First-principles data

formula & space group & measured & method & result \\
\hline
rhombohedral LaPt$_{4}$Al$_{3}$ & No. 166 & - & r2SCAN & shear elastic modulus 61.3 GPa; Young's modulus 161 GPa; Poisson's coefficient ν 0.31; theoretical density 11.7 g/cm3; bulk modulus −V(∂P/∂V) 139 GPa; universal anisotropy 0.08 \\
triclinic KLiAgSbSeS$_{3}$ & No. 1 & - & r²SCAN+rVV10 & shear elastic modulus 13 GPa; Young's modulus 35 GPa \\
CoRu4Ir & Amm2 & - & r2SCAN & shear elastic modulus 169 GPa; Young's modulus 431 GPa; Poisson's coefficient ν 0.27; theoretical density 13.7 g/cm3; bulk modulus −V(∂P/∂V) 315 GPa; universal anisotropy 0.14 \\
hexagonal YbFe$_{6}$Ge$_{6}$ & No. 191 & - & r2SCAN & shear elastic modulus 83.3 GPa; Young's modulus 205 GPa; Poisson's coefficient ν 0.23; theoretical density 8.51 g/cm3; bulk modulus −V(∂P/∂V) 127 GPa; universal anisotropy 0.25 \\
monoclinic Pt$_{6}$Si$_{5}$ & No. 11 & density 13.373 g/cm³ (X-ray) & r2SCAN & shear elastic modulus 78.2 GPa; Young's modulus 207 GPa; Poisson's coefficient ν 0.33; theoretical density 12.9 g/cm3; bulk modulus −V(∂P/∂V) 195 GPa; universal anisotropy 0.37 \\
trigonal PbBi$_{4}$Se & No. 156 & - & r²SCAN+rVV10 & shear elastic modulus 18 GPa; Young's modulus 45 GPa \\
triclinic V$_{2}$W$_{2}$Mo$_{5}$ & No. 2 & - & r2SCAN & shear elastic modulus 118 GPa; Young's modulus 309 GPa; Poisson's coefficient ν 0.31; theoretical density 11.5 g/cm3; bulk modulus −V(∂P/∂V) 267 GPa; universal anisotropy 0.25 \\
BaMo2(P2O7)2 & C2/c & - & r²SCAN+U & shear elastic modulus 43.3 GPa; Young's modulus 105 GPa; Poisson's coefficient ν 0.22; theoretical density 4.03 g/cm3; bulk modulus −V(∂P/∂V) 58.3 GPa; universal anisotropy 1.3 \\